Simulation summary

| crystal | space group | system | method | remark | result |
|---|---|---|---|---|---|
| TiSe on 3C-SiC(110) | - | - | r2SCAN with HSE06 band edges | this method failed its lab check | electron barrier height 0.48 eV; hole barrier height 1.74 eV |
| Cu2ZnSnS4 | Pmn21 | holes | r2SCAN+SOC | The undoped crystal's own electrons and holes change the coefficient by 10 μV/K or more up to 10¹⁹ per cm³ at 600 K and up to 10²⁰ at 900 K, and the second set's often at heavier doping and lower temperature too. Those values, of which some even have their sign reversed, hang on the gap, and on giving electrons and holes the same relaxation time. r2SCAN usually makes a gap too narrow. HSE06 gives these bands a gap of 1.22 eV | thermopower at 600 K for a doping level of 1e+18 cm⁻³ 20 uV/K; thermopower at 600 K for a doping level of 1e+19 cm⁻³ 424 uV/K; thermopower at 600 K for a doping level of 1e+20 cm⁻³ 259 uV/K; thermopower at 600 K for a doping level of 1e+21 cm⁻³ 121 uV/K |
| monoclinic Li2Mn(CO3)(PO4) | #11 | - | r2SCAN+U | - | calculated VBM–CBM gap 1.30 eV |
| monoclinic RbBiCr4O14 | #14 | - | r²SCAN | - | energy above the hull (EAH) 1 meV/atom; cohesive energy of the solid 4.63 eV per atom; density 3.84 g/cm3; DFT+SOC formation energy -1.758 eV per atom |
| cubic TiVMoMn | #216 | - | r²SCAN | - | real part ε_1 of the complex permittivity for 633 nm light 4.0; imaginary permittivity ε″ at 633 nm 25 |
| rhombohedral Ti2GaN | #160 | - | r²SCAN | - | volume-specific absorption cross-section σ_abs/V of a small sphere in H₂O (400–700 nm) 14 μm²/μm³; volume-specific absorption cross-section σ_abs/V of a small sphere in H₂O (700–1350 nm) 5.0 μm²/μm³ |
| Cu3Au-type Pt3Ti | - | - | PBEsol | - | lowest optical-branch frequency at the BZ center (negative for an imaginary mode) 106.6 cm-1 |
| ScCuZnAl | F-43m | - | PBEsol | - | lowest optical-branch frequency at the BZ center (negative for an imaginary mode) 130.8 cm-1; total EPC strength λ 0.268; electron mean free path at room temperature 11.91 nm |
| trigonal ZnVAsO6 | #163 | - | HSE06 | - | calculated minimum direct band gap 2.86 eV; calculated E_g^SOC 2.72 eV |
| tetragonal Co2FeAl | #123 | - | r²SCAN | - | elastic stiffness constant C11 383 GPa; elastic stiffness constant C12 71.2 GPa; elastic stiffness constant C13 152 GPa; elastic stiffness constant C33 305 GPa; elastic stiffness constant C44 167 GPa; elastic stiffness constant C66 78.7 GPa |
| NaTl-type LiIn | - | - | BLYP | - | ΔH_f -0.28 eV per atom |
| zircon-type HfSiO4 (110) on top of cubic SrS (100) | - | - | r2SCAN+rVV10 | - | interfacial work of separation 0.533 J/m^2; d_min (film–substrate) 2.40 Å; interfacial dipole shift 1.28 eV |
| Ag2PdBr2Cl2 | Cmce | - | r2SCAN+rVV10 shifted to the HSE06 gap | - | RI at 589 nm (along a) 2.54; index of refraction for b-polarized light (589 nm) 2.40; n_c(589 nm) 2.44 |
| orthorhombic K7ZrP4 | #31 | - | HSE06 | - | calculated VBM–CBM gap 0.26 eV |
| Cu4Ga3AlSe8 | P1 | (112) surface, ending in Cu2GaAlSe4 over Cu2Ga2Se4, from the bulk band edges | HSE06 | - | conduction band minimum below the vacuum level 4.18 eV |
| tetragonal V2Pt3Zn | #123 | - | PBEsol | - | D(E) averaged from about 0.2 eV below to about 0.2 eV above E_F 0.590 states/eV per atom |
| triclinic C4Br4S3 | #2 | at 3 GPa | GLLB-SC | - | calculated VBM–CBM gap 2.40 eV |
| amorphous Sb16Te5Se49S30 | - | - | r2SCAN+rVV10 | - | density 4.118 g/cm3; elastic modulus 14.539 GPa; average distance between bonded atoms 2.436 Å |
| Ruddlesden–Popper Cs2SnI2Cl2 | #139 | - | HSE06+SOC | - | relaxation-time-normalized electrical conductivity of the undoped crystal at 900 K 8.8e-05 ×10¹⁸ per Ω m s |
| tetragonal Cu4AgZn5 | #123 | - | r²SCAN | - | PDOS(E_F) of copper 3d orbitals per eV per atom of Cu 0.069; PDOS(E_F) of silver 4d orbitals per eV per atom of Ag 0.037; PDOS(E_F) of zinc 3d orbitals per eV per atom of Zn 0.006 |
| orthorhombic Ba2GaTiSe5 | #36 | - | r2SCAN+rVV10 | - | magnon energy bandwidth 83 meV |
| orthorhombic Pt2PdSi | #63 | - | r²SCAN | - | intensity reflection coefficient at 450 nm 51 %; intensity reflection coefficient at 550 nm 54 %; intensity reflection coefficient at 633 nm 58 %; intensity reflection coefficient at 650 nm 58 % |
| tetragonal KPuTe4 | #125 | - | r2SCAN+rVV10 shifted to the HSE06 gap | - | real part of the refractive index at 589 nm with the electric field perpendicular to c 4.02; n_c(589 nm) 2.68 |
| cubic cobalt monosulfide | #216 | - | PBEsol | without LO-TO splitting | ω_max(Γ) 415 cm-1 |